Simulation summary

Y<sub>3</sub>Co<sub>2</sub>Zn<sub>4</sub> in P-6 | DFT-r2SCAN | conventional cell volume (9 atoms) 163.5 Å³ | volume per atom 18.17 Å³